Simulation summary

Calculations on Ca4AuSn8 (Pmm2) with r²SCAN yield an energy above hull of 117 meV/atom, a cohesive energy of 3.36 eV/atom, a states at Fermi level of 0.45 per eV per atom, an unenhanced Sommerfeld coefficient of 13.8 mJ/(mol K²), a density of 6.04 g/cm³ and a formation energy with spin-orbit coupling of -0.451 eV/atom.

With r²SCAN, we obtain for PdCuAu2 (Fm-3m, No. 225) an energy above hull of 47 meV/atom, a cohesive energy of 3.78 eV/atom, a states at Fermi level of 0.29 per eV per atom, an unenhanced Sommerfeld coefficient of 2.72 mJ/(mol K²), a density of 15.08 g/cm³ and a formation energy with spin-orbit coupling of -0.076 eV/atom.

With r²SCAN, we obtain for CsOsRhP2 (I-4m2, No. 119) an energy above hull of 0.0 meV/atom, a cohesive energy of 4.94 eV/atom, a states at Fermi level of 0.25 per eV per atom, an unenhanced Sommerfeld coefficient of 2.95 mJ/(mol K²), a density of 7.13 g/cm³ and a formation energy with spin-orbit coupling of -0.727 eV/atom.

Calculations on LaOTeSe2 (P4/nmm, No. 129) with r²SCAN yield an energy above hull of 0.0 meV/atom, a cohesive energy of 4.55 eV/atom, a states at Fermi level of 0.14 per eV per atom, an unenhanced Sommerfeld coefficient of 1.70 mJ/(mol K²), a density of 6.10 g/cm³ and a formation energy with spin-orbit coupling of -1.725 eV/atom.

With r2SCAN+rVV10, we obtain for Y6RhBi2 (P-62m, No. 189) an energy above hull of 6 meV/atom, a cohesive energy of 4.86 eV/atom, a states at Fermi level of 0.51 per eV per atom, an unenhanced Sommerfeld coefficient of 10.80 mJ/(mol K²), a density of 6.96 g/cm³ and a formation energy with spin-orbit coupling of -0.738 eV/atom.

With r2SCAN+rVV10, we obtain for In4Ga2Bi3 (P-1) an energy above hull of 116 meV/atom, a cohesive energy of 2.61 eV/atom, a states at Fermi level of 0.36 per eV per atom, an unenhanced Sommerfeld coefficient of 7.65 mJ/(mol K²), a density of 8.40 g/cm³ and a formation energy with spin-orbit coupling of 0.096 eV/atom.

With r2SCAN+rVV10, we obtain for Tl2AcS8 (C2/m, No. 12) an energy above hull of 89 meV/atom, a cohesive energy of 3.65 eV/atom, a states at Fermi level of 0.24 per eV per atom, an unenhanced Sommerfeld coefficient of 6.3 mJ/(mol K²), a density of 5.14 g/cm³ and a formation energy with spin-orbit coupling of -0.609 eV/atom.

Calculations on Ta2RhSi2 (C2/m, No. 12) with r²SCAN yield an energy above hull of 88 meV/atom, a cohesive energy of 6.82 eV/atom, a states at Fermi level of 0.31 per eV per atom, an unenhanced Sommerfeld coefficient of 3.65 mJ/(mol K²), a density of 11.6 g/cm³ and a formation energy with spin-orbit coupling of -0.677 eV/atom.

Calculations on YMnFe4 (F-43m) with r²SCAN yield an energy above hull of 116 meV/atom, a cohesive energy of 4.25 eV/atom, a states at Fermi level of 1.16 per eV per atom, an unenhanced Sommerfeld coefficient of 16.44 mJ/(mol K²) and a density of 6.80 g/cm³.

Calculations on RbAuTe (P63/mmc, No. 194) with r2SCAN+rVV10 yield an energy above hull of 0.0 meV/atom, a cohesive energy of 3.12 eV/atom, a states at Fermi level of 0.02 per eV per atom, an unenhanced Sommerfeld coefficient of 0.15 mJ/(mol K²), a density of 6.92 g/cm³ and a formation energy with spin-orbit coupling of -0.724 eV/atom.

With r2SCAN+rVV10, we obtain for CaBi (P4/mmm, No. 123) an energy above hull of 74 meV/atom, a cohesive energy of 3.24 eV/atom, a states at Fermi level of 0.32 per eV per atom, an unenhanced Sommerfeld coefficient of 1.52 mJ/(mol K²), a density of 6.85 g/cm³ and a formation energy with spin-orbit coupling of -0.859 eV/atom.

With r²SCAN, we obtain for Sc2TiNi2 (P4/mbm, No. 127) an energy above hull of 76 meV/atom, a cohesive energy of 4.73 eV/atom, a states at Fermi level of 0.99 per eV per atom, an unenhanced Sommerfeld coefficient of 11.70 mJ/(mol K²) and a density of 5.08 g/cm³.

With r2SCAN+rVV10, we obtain for Y6GeSb3Se2 (C2/m, No. 12) an energy above hull of 15 meV/atom, a cohesive energy of 5.27 eV/atom, a states at Fermi level of 0.19 per eV per atom, an unenhanced Sommerfeld coefficient of 5.3 mJ/(mol K²), a density of 5.80 g/cm³ and a formation energy with spin-orbit coupling of -1.610 eV/atom.

With r²SCAN, we obtain for ZrTi2Te (Cmcm, No. 63) an energy above hull of 4 meV/atom, a cohesive energy of 4.85 eV/atom, a states at Fermi level of 0.59 per eV per atom, an unenhanced Sommerfeld coefficient of 5.56 mJ/(mol K²), a density of 6.57 g/cm³ and a formation energy with spin-orbit coupling of -0.512 eV/atom.

With r²SCAN, we obtain for Hf2Ta2AlC3 (P63/mmc, No. 194) an energy above hull of 8 meV/atom, a cohesive energy of 7.73 eV/atom, a states at Fermi level of 0.30 per eV per atom, an unenhanced Sommerfeld coefficient of 5.68 mJ/(mol K²), a density of 12.07 g/cm³ and a formation energy with spin-orbit coupling of -0.844 eV/atom.

With r²SCAN, we obtain for Sr3Ag2Sn2 (Pbcm, No. 57) an energy above hull of 6 meV/atom, a cohesive energy of 3.10 eV/atom, a states at Fermi level of 0.05 per eV per atom, an unenhanced Sommerfeld coefficient of 0.77 mJ/(mol K²), a density of 5.68 g/cm³ and a formation energy with spin-orbit coupling of -0.581 eV/atom.